crystal  symmetry  method  hole mass in the lightest direction [mₑ]  hole mass in the heaviest direction [mₑ]  holes' distance to the next band at their edge [eV]  electrons' least distance to the next band, among the states near their edge [eV]  holes' least distance to the next band, among the states near their edge [eV]
YAgSe₂  P3m1  a calculation of effective masses (r2SCAN on HSE06's structure, without spin-orbit coupling)  0.50  1.19  0.00  0.68  0.00